Calculated properties

At the PBEsol, harmonic, at constant volume level, YPdP (yttrium palladium phosphide) [No. 194] (at: A) shows a harmonic C_v(298 K) from PBEsol of 69.6 J/(mol K).